First-principles data

| crystal | symmetry | theory | result |
|---|---|---|---|
| In2SnTe5 | P1, No. 1 | r2SCAN | conventional cell volume 324.2 Å³; number of atoms in the cell 8 |
| Ca2Ag | I4/mcm, No. 140 | r2SCAN | conventional cell volume (Z = 4) 372.8 Å³ |
| InGa2Al2As5 | Cm, No. 8 | PBE | unit cell volume (20 atoms) 494.3 Å³; volume per atom 24.71 Å³ |
| YSnVS5 | P21/m, No. 11 | r²SCAN+rVV10 | unit-cell volume (Z = 6) 1004 Å³ |
| PtGe2 | Pnnm, No. 58 | LDA | conventional cell volume (6 atoms) 102.3 Å³; volume per atom 17.04 Å³ |
| In2GaAlAs4 | I-42m, No. 121 | LDA | volume of the unit cell (16 atoms) 400.9 Å³ |
| La2SiO4 | P1, No. 1 | r2SCAN | cell volume V 481.3 Å³; number of atoms in the cell 28; volume per atom 17.19 Å³ |
| Ca3(PO4)2 | P-1 | r2SCAN | volume of the unit cell (52 atoms) 675.0 Å³ |